compound; space group; system; theory; remark; result
4H-SiC; -; substitutional scandium on the carbon site, 2b position, fractional coordinates 1/3, 2/3, 0.44; r²SCAN with HSE06 band edges; further charges may be stable; "unpaired-electron count n_unp at a net charge of +3 2; unpaired-electron count n_unp at a net charge of +2 1; unpaired-electron count n_unp at a net charge of +1 0.00; unpaired-electron count n_unp at a net charge of 0 1"
brannerite-type ZnV₂O₆; -; substitutional nitrogen on the oxygen site, atomic position 4i: 0.35, 0, 0.89; r²SCAN with HSE06 band edges; -; "unpaired-electron count n_unp at a net charge of +3 0.00; unpaired-electron count n_unp at a net charge of +2 1; unpaired-electron count n_unp at a net charge of +1 0.00; unpaired-electron count n_unp at a net charge of -1 0.00"
cubic ZnS; -; substitutional antimony on the sulfur site; r²SCAN with HSE06 band edges; -; "unpaired-electron count n_unp at a net charge of +1 2; unpaired-electron count n_unp at a net charge of 0 1; unpaired-electron count n_unp at a net charge of -1 0.00"
BaAl₂(P₂O₇)₂; P-1; interstitial oxygen; r²SCAN with HSE06 band edges; -; "unpaired-electron count n_unp at a net charge of +1 1; unpaired-electron count n_unp at a net charge of 0 0.00; unpaired-electron count n_unp at a net charge of -1 1; unpaired-electron count n_unp at a net charge of -2 0.00"
Cs₄Mg₃H₁₀; Cmce; substitutional copper on the magnesium site, 4a (0, 0, 0); r²SCAN with HSE06 band edges; further charges may be stable; "unpaired-electron count n_unp at a net charge of +3 0.00; unpaired-electron count n_unp at a net charge of +2 1; unpaired-electron count n_unp at a net charge of +1 0.00; unpaired-electron count n_unp at a net charge of -1 0.00"
CaGa2Se4; Fddd; Ga on Ca's site, site 8a at 0.12 0.12 0.12; r²SCAN with HSE06 band edges; -; "unpaired-electron count n_unp at a net charge of +1 0.00; unpaired-electron count n_unp at a net charge of 0 1; unpaired-electron count n_unp at a net charge of -1 0.00"
PdSO₄; C2/c; palladium monovacancy; r²SCAN with HSE06 band edges; further charges may be stable; "unpaired-electron count n_unp at a net charge of -1 1; unpaired-electron count n_unp at a net charge of -2 0.00"
SrTiO₃; R-3c; substitutional cobalt on the titanium site; r²SCAN with HSE06 band edges; "further charges may be stable; By its imaginary polar vibration the perfect crystal would distort at 0 K, and these numbers are for the undistorted form"; "unpaired-electron count n_unp at a net charge of +2 3; unpaired-electron count n_unp at a net charge of +1 2; unpaired-electron count n_unp at a net charge of 0 1; unpaired-electron count n_unp at a net charge of -1 0.00; unpaired-electron count n_unp at a net charge of -2 3; unpaired-electron count n_unp at a net charge of -3 2"
ordered KMgAs₀.₅P₀.₅; P4mm; magnesium monovacancy; r²SCAN+rVV10 with HSE06 band edges; -; "unpaired-electron count n_unp at a net charge of -1 1; unpaired-electron count n_unp at a net charge of -2 0.00"
AgMg2AlSe4; I-42m; Mg vacancy; r²SCAN+rVV10 with HSE06 band edges; further charges may be stable; "unpaired-electron count n_unp at a net charge of +2 0.00; unpaired-electron count n_unp at a net charge of 0 2; unpaired-electron count n_unp at a net charge of -1 1; unpaired-electron count n_unp at a net charge of -2 0.00"
Sr₃Al₃Ge₂SbO₁₄; P321; substitutional gallium on the germanium site; r²SCAN with HSE06 band edges; further charges may be stable; "unpaired-electron count n_unp at a net charge of +1 0.00; unpaired-electron count n_unp at a net charge of 0 1; unpaired-electron count n_unp at a net charge of -1 0.00"
AgZnPO₄; P2₁/c; interstitial oxygen; r²SCAN with HSE06 band edges; -; "unpaired-electron count n_unp at a net charge of +1 1; unpaired-electron count n_unp at a net charge of -1 1; unpaired-electron count n_unp at a net charge of -2 0.00"
CaAlTaO5; C2/c; La on Ca's site; r²SCAN with HSE06 band edges; further charges may be stable; "unpaired-electron count n_unp at a net charge of +1 0.00; unpaired-electron count n_unp at a net charge of 0 1"
marcasite-type OsTe₂; -; substitutional oxygen on the tellurium site; r²SCAN with HSE06 band edges; further charges may be stable; "unpaired-electron count n_unp at a net charge of 0 0.00; unpaired-electron count n_unp at a net charge of -1 1"
zinkosite (ZnSO₄); -; zinc monovacancy; r²SCAN with HSE06 band edges; By its imaginary polar vibration the perfect crystal would distort at 0 K, and these numbers are for the undistorted form; "unpaired-electron count n_unp at a net charge of -1 1; unpaired-electron count n_unp at a net charge of -2 0.00"
Ba₃S₄I₂; C2/c; substitutional oxygen on the iodine site; r²SCAN+rVV10 with HSE06 band edges; further charges may be stable; "unpaired-electron count n_unp at a net charge of 0 1; unpaired-electron count n_unp at a net charge of -1 0.00"